First-principles data

## Pt4MgYB4 in #5
DFT-r2SCAN results
unit cell volume (20 atoms): 280.8 Å³

## Ta5W in Cmmm
DFT-r2SCAN results
unit cell volume (Z = 2): 211.7 Å³

## Nb2TaCN2 in #187
PET-OMAD-S (machine-learned potential) results
unit cell volume (6 atoms): 65.20 Å³

## CdPd7 in #225
DFT-PBEsol results
unit cell volume: 479.5 Å³
number of atoms in the cell: 32
volume per atom: 14.98 Å³

## full-Heusler Fe2TiGe in #225
HSEsol results
unit cell volume (Z = 4): 181.9 Å³

## BiGaPd2Hf2 in #115
BLYP results
unit cell volume: 133.5 Å³
number of formula units Z: 1

## Zr3Al2C4 in R-3m
DFT-PBE results
unit cell volume (hexagonal axes, Z = 3): 337.5 Å³
volume per atom: 12.50 Å³

## lithium azide in #119
DFT-r2SCAN results
unit cell volume (Z = 2): 106.5 Å³